Calculated properties

With r²SCAN, we obtain for the Zr3CN2 (10-11) surface (P-3m1) (terminated by half a plane of Zr over N, Zr and C) a work function Φ of 2.59 eV. With r²SCAN+rVV10, we obtain for CrSeS (P21/m) a mean Bader basin volume V_Bader of Cr of 9.5 Å3, a mean Bader basin volume V_Bader of Se of 24.5 Å3 and a mean Bader basin volume V_Bader of S of 22.4 Å3. With r²SCAN, we obtain for BaAuZn2 (R3m) a plasma energy of 5.01 eV, a Fermi velocity v_F (rms) of 7.10 ×10⁵ m/s, a ρ_0 × λ of 15.8 ×10⁻¹⁶ Ω m², a smallest intraband plasma frequency of 2.78 eV, a maximum plasma frequency of 5.82 eV and a ρ × λ (best axis) of 12.3 ×10⁻¹⁶ Ω m². With r²SCAN, we obtain for RaHgF4 (C2/c) an electric field gradient V_zz at Ra of 3.60 ×10²¹ V/m² and a Ra-site field-gradient asymmetry parameter of 0.37. With r²SCAN shifted to the HSE06 gap, we obtain for RbVO(SO4)2 (P2_12_12_1) a photon energy at which the direct absorption coefficient reaches 1 μm⁻¹ of 3.22 eV, a calculated excess of the optical onset over the energy gap of 0.01 eV, a photon energy at which the direct absorption coefficient reaches 10 μm⁻¹ of 3.62 eV, an absorption coefficient at 589 nm from direct transitions of 0.00 per μm and a photovoltaic efficiency limit of a 0.5 μm film from direct optical transitions of 2.6 %. With the relaxation of a second structure type (r²SCAN+rVV10), we obtain for InSn2Sb (I-42d) a ΔE_g (DFT) for the transition to the α-NaFeO2-type phase of 0.00 eV and a volume change on transformation to the α-NaFeO2-type structure of -19.8 %. Calculations on Y3ONTe2 (Pnma) with r²SCAN yield an energy offset between the first and second valence bands of 0.00 eV. With r²SCAN and r²SCAN+rVV10, we obtain for YCuTe2 (P3m1) (remark: signs depend on the cell's orientation) an ionic contribution to the clamped EO tensor element r22 of -0.60 pm/V, an ionic contribution to the clamped EO tensor element r33 of 0.25 pm/V, an ionic contribution to the clamped EO tensor element r51 of 1.15 pm/V and an ionic contribution to the clamped EO tensor element r13 of 0.03 pm/V. Calculations on Te2SeSO8 (Cm) (under biaxial strain of +1% in the (010) plane) with HLE16 yield a one-third of the trace of the high-frequency dielectric tensor of 4.009 and an orientationally averaged refractive index in the long-wavelength limit of 2.002. Calculations on SrRhGe3 (I4mm) with r²SCAN yield a superconducting pairing gap of 0.087 meV, a λ_L of 56 nm, a coherence length of 1100 nm, an electronic heat capacity coefficient renormalised by electron-phonon coupling of 5.8 mJ/(K² mol of formula units), a N_↑(E_F) + N_↓(E_F) of 0.34 per eV per atom and an intraband plasma frequency Ω_p of 4.2 eV. Calculations on vanadium substituting for lanthanum in BaLa2O4 (Fd-3m) with HSE06 (remark: further charges may be stable) yield a transition level ε(+2/+1) measured from the VBM of 2.35 eV, a transition level ε(+2/+1) measured down from the CBM of 2.48 eV, a transition level ε(+1/0) measured from the VBM of 3.24 eV, a transition level ε(+1/0) measured down from the CBM of 1.60 eV, a transition level ε(0/-1) measured from the VBM of 3.96 eV and a transition level ε(0/-1) measured down from the CBM of 0.88 eV. With r²SCAN, we obtain for BaAlTaO5 (Cmce) an average volume per atom of 13.2 Å³/atom. With r²SCAN, we obtain for ZrTi4N6 (Cmcm) an absorption cross section per particle volume (C_abs/V) for a small sphere immersed in water, 400 to 700 nm of 7.9 μm²/μm³ and an absorption cross section per particle volume (C_abs/V) for a small sphere immersed in water, 700 to 1350 nm of 14 μm²/μm³. With PET-MAD-S 1.6 (machine-learned potential), we obtain for Hf4ZrC4 (I4/m) a C44 of 125.4 GPa, a Hill-averaged Poisson ratio of 0.181, a longitudinal sound velocity v_l (polycrystalline) of 5.680 km s⁻¹, a transverse acoustic velocity v_T in polycrystalline form of 3.545 km s⁻¹ and a θ_D from elastic constants of 483.1 K. With r²SCAN+rVV10, we obtain for Zr8TiNbZn2Sb4 (C2) a bulk modulus of 119 GPa. With r²SCAN+rVV10, we obtain for ScGaTe2 (R-3m) a centroid of the occupied Te 5s PDOS (E_F = 0) of -12.03 eV, a n(Te 5p) per atom summed over filled states of 4.5 and a centroid of the occupied Te 5p PDOS (E_F = 0) of -3.55 eV. With r²SCAN, we obtain for RuAl14 (P4_2/mnm) an average interband ε₂ between 800 and 2500 nm of 117. With r²SCAN+rVV10 shifted to the HSE06 gap, we obtain for C13H17NO2S (P-1) a photon energy at which the direct absorption coefficient reaches 1 μm⁻¹ of 4.21 eV, a calculated excess of the optical onset over the energy gap of 0.05 eV, a photon energy at which the direct absorption coefficient reaches 10 μm⁻¹ of 4.23 eV, an absorption coefficient at 589 nm from direct transitions of 0.00 per μm and a photovoltaic efficiency limit of a 0.5 μm film from direct optical transitions of 0.0 %. Calculations on K2VCl4F2 (C2/m) with r²SCAN+U yield a Néel temperature of 1.4 K, a mean-field ordering temperature of 3.6 K, an asymptotic Curie temperature of -1.8 K, a bandwidth of the spin-wave dispersion of 2.4 meV and a max. magnon speed of 1.5 km s⁻¹. Calculations on CaYAlO4 (I4mm) with r²SCAN shifted to the HSE06 gap yield an ordinary refractive index at 589 nm of 1.90 and a real part of the refractive index for E ∥ c at 589 nm of 1.94. Measurements on CaYAlO4 (I4/mmm) find a refractive index of 1.929 (at 589 nm, greatest principal value). Calculations on the neutral scandium vacancy (site 3 of 3) in Sc5Rh6Ga (Immm) (relative to the pure elements, supercell of 24 atoms) with LDA (remark: doubtful: it includes the strain energy of another functional's geometry) yield a ΔE_f of 4.01 eV. Calculations on LaMn2SiN (Cmcm) with r²SCAN yield an rms displacement of La along the a axis at 298 K of 0.069 angstrom, an rms displacement of La along the b axis at 298 K of 0.066 angstrom, a √⟨u_c²⟩ of La at 298 K of 0.072 angstrom, an rms displacement of Mn along the a axis at 298 K of 0.075 angstrom, an rms displacement of Mn along the b axis at 298 K of 0.069 angstrom and a √⟨u_c²⟩ of Mn at 298 K of 0.070 angstrom. Calculations on FeNi5As (P4/mmm) with PET-OMat-S (machine-learned potential) yield a Voigt–Reuss–Hill shear modulus of 69.35 GPa, a Young's modulus E in the Hill approximation of 183.3 GPa, a C11 of 229.5 GPa, a C12 of 131.6 GPa, a C13 of 146.9 GPa and a C33 of 229.2 GPa. Calculations on Y12Fe6Ge (Im-3) with r²SCAN yield a plasma energy of 1.71 eV, a Fermi velocity v_F (rms) of 1.74 ×10⁵ m/s, a ρ_0 × λ of 32.3 ×10⁻¹⁶ Ω m² and a degree of spin polarization of the current of 27 %. Calculations on C10H4O4Pb (P-1) with r²SCAN+rVV10 yield a mean Bader charge on lead atoms of 1.47 e, a mean Bader charge on carbon atoms of 0.30 e and a mean Bader charge on oxygen atoms of -1.25 e. Calculations on PtCu2Au5 (Pbam) with r²SCAN yield a CIE 1976 lightness of 82, an a* value of 2, a CIE b* of 7 and a CIELAB chroma C* of 7. Calculations on NiZr4(PO4)6 (Pc) with r²SCAN+U yield a shortest P–O distance of 1.51 angstrom, a shortest Ni–O distance of 1.97 angstrom and a shortest Zr–O distance of 1.99 angstrom. With r²SCAN with HSE06 band edges, we obtain for the calcium vacancy in Ca3Al2P4 (C2/c) (at (0.12, 0.37, 0.97), Wyckoff 8f, defect E_form minimized over allowed chemical potentials) a defect formation enthalpy with the Fermi energy at midgap of 1.00 eV. With HSE06, we obtain for Ac2FeIrO8 (P-1) a calculated bandgap energy of 1.32 eV. With HSE06 with spin-orbit coupling, we obtain for BaCrO4 (Pnma) a calculated bandgap energy of 4.39 eV. As measured, it has a band gap of 2.63 eV. With r²SCAN, we obtain for HfRh4Ag2Si (P4/mmm) a bulk modulus of 203 GPa. Calculations on a random alloy of Gd2Ti0.5Sn1.5O7 (Fd-3m) with HSE06 yield a calculated bandgap energy of 4.72 eV.